PBEsol+DMFT gives C4 Mo1 Si2 Ta1 in P3m1, no. 156 (at 6 GPa) an electronic heat capacity coefficient γ of 7.368 mJ/(mol K²). PBEsol+DMFT predicts that the (10-11) Al3 Co2 surface in R-3m, no. 166 (4.7 Å film) has an electronic heat capacity coefficient γ of 72.65 mJ/(mol K²). PBEsol+DMFT predicts that Ag1 Ni2 S4 V1 in P-42m, no. 111 has an electronic heat capacity coefficient γ of 67.768 mJ/(mol K²). PBEsol+DMFT predicts that Au2 Ga1 Rh1 Sc4 in R-3m, no. 166 has an electronic heat capacity coefficient γ of 12.104 mJ/(mol K²). PBEsol+DMFT predicts that BaNiPF in P4/nmm has an electronic heat capacity coefficient γ of 3.496 mJ/(mol K²). PBEsol+DMFT gives C1 Co1 Pd1 Y2 in C2/m, no. 12 an electronic heat capacity coefficient γ of 7.500 mJ/(mol K²). PBEsol+DMFT gives Al1 Co1 Si1 in P2<sub>1</sub>/m, no. 11 an electronic heat capacity coefficient γ of 4.200 mJ/(mol K²). PBEsol+DMFT predicts that the (010) Al1 Cu3 Ti2 surface in Cmmm, no. 65 (12.7 Å film) has an electronic heat capacity coefficient γ of 25.446 mJ/(mol K²). PBEsol+DMFT predicts that Ir1 Ni1 Sn4 in P4/mmm, no. 123 has an electronic heat capacity coefficient γ of 5.394 mJ/(mol K²). PBEsol+DMFT gives Rh8Fe in I4/mmm (at 4 GPa) an electronic heat capacity coefficient γ of 64.044 mJ/(mol K²). PBEsol+DMFT predicts that the (0001) Co1 Ni1 surface in R-3m, no. 166 (8.0 Å film) has an electronic heat capacity coefficient γ of 46.18 mJ/(mol K²). PBEsol+DMFT gives 1T-TiTe<sub>2</sub> in P-3m1, no. 164 an electronic heat capacity coefficient γ of 3.726 mJ/(mol K²). PBEsol+DMFT predicts that Se4 V1 W1 in Cmm2, no. 35 (on the lattice of WMoSe4) has an electronic heat capacity coefficient γ of 9.480 mJ/(mol K²). PBEsol+DMFT gives C1 La1 Ni2 Sb1 in Cmcm, no. 63 an electronic heat capacity coefficient γ of 8.435 mJ/(mol K²). PBEsol+DMFT gives Pd4S in P-421c an electronic heat capacity coefficient γ of 6.340 mJ/(mol K²). PBEsol+DMFT gives Pt3 Ru2 in R-3m, no. 166 (+0.8% biaxial strain in the (0001) plane) an electronic heat capacity coefficient γ of 13.945 mJ/(mol K²).